First-principles data

the Ti-Nb-Ni compound Ti2Nb4Ni9 (#12) was studied in GGA-PBEsol, where its transverse acoustic velocity v_T in polycrystalline form equals 2.561 km s⁻¹ and its Debye temperature from elastic constants equals 366.5 K.
the Mg-Pd-Cu compound Mg2PdCu2 (#166) was studied in r²SCAN, where its plasma frequency equals 6.45 eV, its RMS Fermi velocity equals 9.58 ×10⁵ m/s, its bulk resistivity × electron mean free path equals 11.7 ×10⁻¹⁶ Ω m², its minimum plasma frequency equals 5.38 eV, its maximum Drude plasma frequency equals 6.92 eV and its resistivity scaling figure of merit ρλ for the best axis equals 10.5 ×10⁻¹⁶ Ω m².